MnThO3 in Pnma by r2SCAN+U → density 8.41 g/cm³, energy above competing phases 141 meV/atom